First-principles data

Calculations on BaPr₂Sc₂O₇ (P4₂/mnm, No. 136) with DFT-r2SCAN yield an elastic constant (C11) of 233 GPa, an elastic constant (C12) of 90.8 GPa, an elastic constant (C13) of 106 GPa, an elastic constant (C33) of 238 GPa, an elastic constant (C44) of 80.0 GPa and an elastic constant (C66) of 81.0 GPa.

With DFT-r2SCAN, we obtain for CoNi₂RhIr (P2₁/m, No. 11) an elastic constant (C44) of 151 GPa, an elastic constant (C55) of 117 GPa, an elastic constant (C66) of 160 GPa, an elastic constant (C15) of -53.6 GPa, an elastic constant (C25) of 17.5 GPa and an elastic constant (C35) of 36.2 GPa.

With DFT-r2SCAN, we obtain for Zn₅Al₂S₈ (I4̄m2, No. 119) an elastic constant (C11) of 115 GPa, an elastic constant (C12) of 27.5 GPa, an elastic constant (C13) of 53.1 GPa, an elastic constant (C33) of 92.8 GPa, an elastic constant (C44) of 48.7 GPa and an elastic constant (C66) of 22.6 GPa.

Calculations on C12H18MnO14S2 (P-1) with r²SCAN+U+rVV10 yield an elastic constant (C44) of 11.2 GPa, an elastic constant (C55) of 16.3 GPa, an elastic constant (C66) of 13.2 GPa, an elastic constant (C14) of 3.9 GPa, an elastic constant (C15) of -3.0 GPa and an elastic constant (C16) of 10.9 GPa.